Computed values

- Cu2Sr3O5(010) (Immm, #71), 3.9 Å thick: DFT-HSE06 E_vac − E_VBM 3.8 eV
- Bi4(O2)F10 (P-1), (010) surface: r2SCAN+rVV10 E_vac − E_VBM 6.6 eV
- InGaBr4 (P2/c), (010) surface, ending in 2 Br over In, from the bulk band edges: DFT-HSE06 E_vac − E_VBM 7.0 eV
- Cu2MgSiS4 (I-42m), (103) surface, ending in Cu over S, from the bulk band edges: DFT-r2SCAN E_vac − E_VBM 5.3 eV
- Bi2B8O15(001) (P-1, #2), outermost layer O, subsurface BiB2O2, from the bulk band edges: DFT-HSE06 E_vac − E_VBM 5.7 eV
- Ca5B3O9F(11-1) (Cm, #8), outermost layer Ca2OF, subsurface O, from the bulk band edges: DFT-r2SCAN E_vac − E_VBM 5.2 eV
- InBa3P3(001) (Pnma, #62), outermost layer a half-occupied layer of Ba, subsurface Ba, P, P, P, Ba, In, In, Ba, P, P, P, Ba, 2 Ba and Ba, from the bulk band edges: r2SCAN+rVV10 E_vac − E_VBM 2.4 eV
- La4As2O3S6(100) (Iba2, #45), outermost layer AsS, subsurface S, S and La, from the bulk band edges: DFT-HSE06 E_vac − E_VBM 7.0 eV
- ZnSrF4(001) (I41/a, #88): DFT-r2SCAN E_vac − E_VBM 8.3 eV
- GaMo4Se8 (F-43m), (111) surface, ending in Mo over 3 Se, from the bulk band edges: DFT-HSE06 E_vac − E_VBM 3.7 eV
- MgHgS2 (P-4m2), (001) surface: DFT-r2SCAN E_vac − E_VBM 6.3 eV
- BaPb2(CO3)2F2 (R-3m), (0001) surface, ending in Pb over CO3, from the bulk band edges: DFT-HSE06 E_vac − E_VBM 6.0 eV
- litidionite (CuNaKSi4O10), (010) surface, outermost layer O, subsurface O, from the bulk band edges: DFT-HSE06 E_vac − E_VBM 6.3 eV
- MoWO6, atomically thin sheet, +1.6% in-plane biaxial strain: DFT-r2SCAN (remark: doubtful) E_vac − E_VBM 8.6 eV
- Mg2Si(111) (Fm-3m, #225): DFT-r2SCAN E_vac − E_VBM 3.4 eV
- Ba5V3O12F (P63/m), (0001) surface, ending in half a plane of Ba over 3 O, from the bulk band edges: DFT-r2SCAN E_vac − E_VBM 5.7 eV